Calculated properties

1. Lu$_{2}$IrPd (Fm-3m, no. 225): PBEsol unit cell volume (Z = 4) 299.5 Å³
2. CsPdBr$_{3}$ (C2/m, no. 12): HSE06 unit cell volume 796.9 Å³, number of formula units Z 4
3. Sc$_{3}$ZnIn$_{2}$ (P4/mmm, no. 123): r2SCAN unit cell volume 125.9 Å³, number of formula units Z 1
4. Pb$_{7}$GaZr$_{8}$O$_{24}$ (P1, no. 1): B3LYP unit cell volume (40 atoms) 597.2 Å³